Calculated properties

Compound	Symmetry	Case	Functional	Result
Cu2InGaSe2S2	No. 42	uniaxial [010] strain of -2.25%	SevenNet-0 (machine-learned potential)	lowest optical phonon at the zone centre (negative if imaginary) 55.90 cm⁻¹
CsGeSbBr6(11-20) surface	No. 149	10.8 Å thick film	r2SCAN	surface electron affinity 3.79 eV
Ba6PN2F3	No. 12	-	r2SCAN+rVV10 shifted to the HSE06 gap	calculated onset above band gap 0.07 eV; onset of direct absorption at 10 per μm 2.70 eV; direct absorption at 589 nm 4.7 per μm; efficiency of an ideal solar cell 0.5 μm thick by direct absorption 23.3 %
La2Ga3Ge4	No. 64	-	r2SCAN	formation energy -0.49 eV/atom